When Hf4NiN2 (Cmcm) is calculated with r²SCAN, the CIE L* is 72, the CIELAB a* (+ red, − green) is 0.00, the color parameter b* is 2 and the C* is 2. When Ti6Ga5Al (C2/m) is calculated with r²SCAN, the CIE L* is 74, the CIELAB a* (+ red, − green) is 1, the color parameter b* is 1 and the C* is 1. When Ni5AuZn6 (Cmmm) is calculated with r²SCAN, the CIE L* is 79, the CIELAB a* (+ red, − green) is -1, the color parameter b* is 12 and the C* is 12. We ran r²SCAN on YPd2P2 (P4/nmm) and found that its CIE L* is 74, its CIELAB a* (+ red, − green) is -2, its color parameter b* is -1 and its C* is 2. We ran r²SCAN on SrLa2YIr (P4/mmm) and found that its CIE L* is 77, its CIELAB a* (+ red, − green) is -5, its color parameter b* is 3 and its C* is 6. When Mg8Pd2Ga (Cm) is calculated with r²SCAN, the CIE L* is 90, the CIELAB a* (+ red, − green) is -1, the color parameter b* is 1 and the C* is 2. We ran r2SCAN+rVV10 on michenerite (BiPdTe) and found that its CIE L* is 79, its CIELAB a* (+ red, − green) is 1, its color parameter b* is -6 and its C* is 6. We ran r2SCAN+rVV10 on Au3In2Bi2 (C2/m) and found that its CIE L* is 88, its CIELAB a* (+ red, − green) is 0.00, its color parameter b* is 3 and its C* is 3. When Sr2PdBi2 (C2/m) is calculated with r2SCAN+rVV10, the CIE L* is 69, the CIELAB a* (+ red, − green) is -5, the color parameter b* is 2 and the C* is 6. We ran r²SCAN on CaLa2Ni2 (P4/mbm) and found that its CIE L* is 82, its CIELAB a* (+ red, − green) is -3, its color parameter b* is 6 and its C* is 7. We ran r²SCAN on Y7S8 (Fm-3m) and found that its CIE L* is 68, its CIELAB a* (+ red, − green) is 22, its color parameter b* is 74 and its C* is 78. When CaIrGa5 (P4/mmm) is calculated with r²SCAN, the CIE L* is 83, the CIELAB a* (+ red, − green) is 3, the color parameter b* is 7 and the C* is 7. When TiNi6In (P4/mmm) is calculated with r²SCAN, the CIE L* is 84, the CIELAB a* (+ red, − green) is 2, the color parameter b* is 4 and the C* is 5. When Y2Ni3GaSn4 (P-4m2) is calculated with r²SCAN, the CIE L* is 76, the CIELAB a* (+ red, − green) is 2, the color parameter b* is 4 and the C* is 4. We ran r²SCAN on Y4Ni2Zn5 (P2/m) and found that its CIE L* is 82, its CIELAB a* (+ red, − green) is -1, its color parameter b* is 10 and its C* is 10. We ran r²SCAN on ordered CuGa0.5Al0.5 (Pmmn) and found that its CIE L* is 88, its CIELAB a* (+ red, − green) is -1, its color parameter b* is -2 and its C* is 2. When Ac (Fm-3m) is calculated with r²SCAN, the CIE L* is 80, the CIELAB a* (+ red, − green) is 4, the color parameter b* is -4 and the C* is 6. We ran r²SCAN on AgZn5 (Amm2) and found that its CIE L* is 88, its CIELAB a* (+ red, − green) is 0.00, its color parameter b* is -4 and its C* is 4. We ran r²SCAN on Ca2ScPd3 (P4/mmm) and found that its CIE L* is 81, its CIELAB a* (+ red, − green) is 6, its color parameter b* is 14 and its C* is 15. When Mg2In (Pnma) is calculated with r²SCAN, the CIE L* is 94, the CIELAB a* (+ red, − green) is 0.00, the color parameter b* is 1 and the C* is 1. When ordered Hf0.5Zr0.5Al (Amm2) is calculated with r²SCAN, the CIE L* is 74, the CIELAB a* (+ red, − green) is 2, the color parameter b* is 3 and the C* is 3. When CaGeAs (P4/nmm) is calculated with r²SCAN, the CIE L* is 73, the CIELAB a* (+ red, − green) is -6, the color parameter b* is 7 and the C* is 10. When Ho3Cu4Si4 (Immm) is calculated with r²SCAN, the CIE L* is 74, the CIELAB a* (+ red, − green) is 3, the color parameter b* is -1 and the C* is 3. When Ca2Au5Ga2 (P4/mmm) is calculated with r²SCAN, the CIE L* is 86, the CIELAB a* (+ red, − green) is 1, the color parameter b* is 4 and the C* is 4.